Calculated properties

r2SCAN+rVV10 with HSE06 band edges gives S_Br in WOBr4 (I4) (remark: further charges may be stable) a transition level ε(3+/+) measured from the VBM of 0.11 eV and a transition level ε(3+/+) measured down from the CBM of 1.70 eV.
r2SCAN with HSE06 band edges gives F on Se's site in Mg6Se5S (C2/m) (site 4g at 0 0.33 0) a transition level ε(+/0) measured from the VBM of 2.76 eV and a transition level ε(+/0) measured down from the CBM of 0.01 eV.
HSE06 predicts that Ni_Cd in cubic CdTe has a transition level ε(0/-) measured from the VBM of 1.11 eV and a transition level ε(0/-) measured down from the CBM of 0.46 eV. Measurements on CdTe (F-43m) find a defect level below the conduction band of 0.92 eV (for Ni, deep acceptor, Cd site).
r2SCAN with HSE06 band edges gives V on Cu's site in Y3CuO6 (P-1) (remark: further charges may be stable) a transition level ε(2+/+) measured from the VBM of 1.19 eV and a transition level ε(2+/+) measured down from the CBM of 1.07 eV.
r2SCAN with HSE06 band edges gives interstitial Se in TmAgSe2 (P212121) (remark: 4f levels left out) a transition level ε(0/2-) measured from the VBM of 1.26 eV and a transition level ε(0/2-) measured down from the CBM of 0.79 eV.
HSE06 gives Nb on Ti's site in Cu2MgTiS4 (I-42m) (remark: further charges may be stable) a transition level ε(+/0) measured from the VBM of 1.15 eV, a transition level ε(+/0) measured down from the CBM of 0.80 eV, a transition level ε(0/-) measured from the VBM of 1.92 eV and a transition level ε(0/-) measured down from the CBM of 0.03 eV.
r2SCAN with HSE06 band edges gives Ge_i in post-perovskite MgGeO3 (Cmcm) (remark: further charges may be stable) a transition level ε(4+/2+) measured from the VBM of 2.29 eV, a transition level ε(4+/2+) measured down from the CBM of 2.44 eV, a transition level ε(2+/0) measured from the VBM of 3.90 eV and a transition level ε(2+/0) measured down from the CBM of 0.83 eV.
r2SCAN with HSE06 band edges predicts that N_O in Ti2La2SiO9 (C2/m) (4i Wyckoff site with reduced coordinates (0.47, 0, 0.81)) has a transition level ε(3+/2+) measured from the VBM of 1.43 eV and a transition level ε(3+/2+) measured down from the CBM of 2.82 eV.
HSE06 predicts that F on O's site in BiO(IO3) (Pca21) (site 4a at 0.24 0.0 0.74) has a transition level ε(+/-) measured from the VBM of 2.76 eV and a transition level ε(+/-) measured down from the CBM of 0.79 eV.
HSE06 predicts that F on O's site in monoclinic HfO2 (P21/c) has a transition level ε(+/0) measured from the VBM of 5.53 eV, a transition level ε(+/0) measured down from the CBM of 0.16 eV, a transition level ε(0/-) measured from the VBM of 5.65 eV and a transition level ε(0/-) measured down from the CBM of 0.04 eV.
HSE06 gives O on Cl's site in TaI2Cl2 (Immm) a transition level ε(+/0) measured from the VBM of 0.42 eV, a transition level ε(+/0) measured down from the CBM of 1.58 eV, a transition level ε(0/-) measured from the VBM of 1.16 eV and a transition level ε(0/-) measured down from the CBM of 0.84 eV.
HSE06 gives Ag vacancy in Ag2Zn3F8 (C2/m) (remark: further charges may be stable) a transition level ε(0/-) measured from the VBM of 0.64 eV and a transition level ε(0/-) measured down from the CBM of 2.96 eV.
HSE06 gives the H_i–Fe_Ga complex in wurtzite GaN (P63mc) a transition level ε(+/0) measured from the VBM of 1.39 eV and a transition level ε(+/0) measured down from the CBM of 1.80 eV.
r2SCAN with HSE06 band edges predicts that interstitial H in MgZn7O8 (Cm) has a transition level ε(+/0) measured from the VBM of 2.77 eV and a transition level ε(+/0) measured down from the CBM of 0.04 eV.
r2SCAN with HSE06 band edges predicts that V_Al in ordered In0.75Al0.25P (P-43m) (remark: further charges may be stable) has a transition level ε(3+/+) measured from the VBM of 0.38 eV, a transition level ε(3+/+) measured down from the CBM of 1.62 eV, a transition level ε(+/3-) measured from the VBM of 1.23 eV and a transition level ε(+/3-) measured down from the CBM of 0.78 eV.
HSE06 predicts that the Mg_Si–Al_Si complex in beta-Si3N4 has a transition level ε(0/-) measured from the VBM of 0.53 eV, a transition level ε(0/-) measured down from the CBM of 5.24 eV, a transition level ε(-/2-) measured from the VBM of 1.38 eV, a transition level ε(-/2-) measured down from the CBM of 4.40 eV, a transition level ε(2-/3-) measured from the VBM of 2.56 eV and a transition level ε(2-/3-) measured down from the CBM of 3.22 eV.
HSE06 predicts that Sb_Sn in Sn2HgMgAs4 (I-4) (crystallographic site 2d, (x, y, z) = (0, 0.5, 0.75)) has a transition level ε(+/0) measured from the VBM of 0.46 eV and a transition level ε(+/0) measured down from the CBM of 0.00 eV.
HSE06 predicts that interstitial Sn in LiNbO3-type ZnSnO3 (R3c) (remark: further charges may be stable) has a transition level ε(+/0) measured from the VBM of 3.13 eV and a transition level ε(+/0) measured down from the CBM of 0.01 eV.
DD-RSH-CAM predicts that H_i in ordered Hg0.5Zn0.5S (Pmn21) has a transition level ε(+/0) measured from the VBM of 1.88 eV and a transition level ε(+/0) measured down from the CBM of 0.01 eV.
r2SCAN with HSE06 band edges gives Pm on Cu's site in Cu3VTe3S (R3m) (remark: further charges may be stable; 4f levels left out) a transition level ε(2+/+) measured from the VBM of 0.01 eV and a transition level ε(2+/+) measured down from the CBM of 1.04 eV.
HSE06 gives N_O in PdLaSbO6 (P312) a transition level ε(0/-) measured from the VBM of 2.56 eV and a transition level ε(0/-) measured down from the CBM of 0.99 eV.
r2SCAN with HSE06 band edges predicts that Li_Ta in Nb7TaLi8O24 (R3) has a transition level ε(+/0) measured from the VBM of 1.65 eV, a transition level ε(+/0) measured down from the CBM of 3.38 eV, a transition level ε(0/-) measured from the VBM of 1.78 eV and a transition level ε(0/-) measured down from the CBM of 3.26 eV.
r2SCAN+rVV10 with HSE06 band edges predicts that interstitial S in LiTlS (P4/nmm) (remark: further charges may be stable) has a transition level ε(0/2-) measured from the VBM of 1.45 eV and a transition level ε(0/2-) measured down from the CBM of 0.06 eV.
PBE0 gives Ca on Al's site next to interstitial H in wurtzite AlN (P63mc) a transition level ε(+/0) measured from the VBM of 0.87 eV and a transition level ε(0/2-) measured from the VBM of 4.55 eV.